Computed values

PBEsol+SOC gives MoAu5 (space group P-62m) an electronic DOS in a window of about ±0.2 eV centered on the Fermi energy of 0.527 states/eV per atom, a largest on-site spin moment of 0.684 μB and a highest atom-resolved orbital moment mL in absolute value of 0.010 μB.

OFR2 predicts that Pd2AuCu (space group P4/mmm) has an electronic DOS in a window of about ±0.2 eV centered on the Fermi energy of 0.745 states/eV per atom and a mean Fermi velocity ⟨vF⟩ of 4.132 10⁵ m/s.

r²SCAN predicts that W2B (ditungsten boride) (space group I4/mcm) (-1.5% [001] uniaxial strain) has an electronic DOS in a window of about ±0.2 eV centered on the Fermi energy of 0.546 states/eV per atom, an E_strain of 3.637 meV/atom and a uniaxial stress σ (positive in tension) of -6.163 GPa.

OFR2 gives RhNiZnGa (space group F-43m) ((110)-plane biaxial strain: +3.6%, cell clamped out of plane) an electronic DOS in a window of about ±0.2 eV centered on the Fermi energy of 0.528 states/eV per atom, a mean Fermi velocity ⟨vF⟩ of 4.385 10⁵ m/s, an E_strain of 35.78 meV/atom and an average in-plane stress (tensile positive) of 12.55 GPa.

r²SCAN+D3(BJ) gives the (001) surface of LaPd4Sn6 (space group I-42m) (15.0 Å film) an electronic DOS in a window of about ±0.2 eV centered on the Fermi energy of 0.427 states/eV per atom.

vdW-DF2 gives the (010) surface of ZrRhGe (space group Pnma) (thickness t = 4.0 Å) (remark: doubtful: the average over energy may be far from the value at the Fermi level itself, and can even change the other way) an electronic DOS in a window of about ±0.2 eV centered on the Fermi energy of 0.815 states/eV per atom.

r²SCAN predicts that AgCu3In (space group P-1) has an electronic DOS in a window of about ±0.2 eV centered on the Fermi energy of 0.283 states/eV per atom.

r²SCAN+SOC predicts that ZrPd (space group P4/nmm) (at the lattice parameters of TaPd) has an electronic DOS in a window of about ±0.2 eV centered on the Fermi energy of 0.720 states/eV per atom.

PBEsol gives WCu4 (space group R-3m) an electronic DOS in a window of about ±0.2 eV centered on the Fermi energy of 0.439 states/eV per atom, a Voigt–Reuss–Hill shear modulus of 27.85 GPa, a Young's modulus E in the Hill approximation of 79.60 GPa, a second-order elastic constant C11 of 250.0 GPa, a second-order elastic constant C12 of 215.1 GPa and a second-order elastic constant C13 of 112.1 GPa.

PBEsol gives Mn2Ge (space group P6_3/mmc) (ε_biax = +1.5% in the (0001) plane) an electronic DOS in a window of about ±0.2 eV centered on the Fermi energy of 0.943 states/eV per atom, a degree of spin polarisation around EF of -16.35 %, a largest on-site spin moment of 2.310 μB, an E_MCA (positive: easy axis, negative: easy plane) of 0.174 meV/atom, a MAE per unit volume (positive for easy-axis anisotropy) of 2.230 MJ/m³ and an orbital moment m_orb of the most strongly magnetic element of 0.032 μB.

mBEEF gives SnMnS3 (space group P2_1/m) an electronic DOS in a window of about ±0.2 eV centered on the Fermi energy of 0.233 states/eV per atom, a degree of spin polarisation around EF of 69.72 % and a largest on-site spin moment of 3.219 μB.

PBEsol predicts that Sc2ZnGa (space group Fm-3m) has an electronic DOS in a window of about ±0.2 eV centered on the Fermi energy of 0.674 states/eV per atom, a mean Fermi velocity ⟨vF⟩ of 3.037 10⁵ m/s, a direction-averaged Drude plasma frequency of 3.290 eV and a bulk resistivity × MFP, directional mean of 16.65 10⁻¹⁶ Ω m².

TASK gives the (001) surface of Ir2Rh (space group I4_1/amd) (thickness t = 5.7 Å) an electronic DOS in a window of about ±0.2 eV centered on the Fermi energy of 1.315 states/eV per atom.

optB86b-vdW gives Au3Cu2Sn (space group R32) an electronic DOS in a window of about ±0.2 eV centered on the Fermi energy of 0.365 states/eV per atom.

revTPSS gives PdPtSi2 (space group P4mm) (-0.5% [100] uniaxial strain) an electronic DOS in a window of about ±0.2 eV centered on the Fermi energy of 0.207 states/eV per atom and a mean Fermi velocity ⟨vF⟩ of 6.935 10⁵ m/s.

TM gives a two-dimensional structure of 1T-tantalum carbosulfide (3 layers thick) an electronic DOS in a window of about ±0.2 eV centered on the Fermi energy of 0.275 states/eV per atom.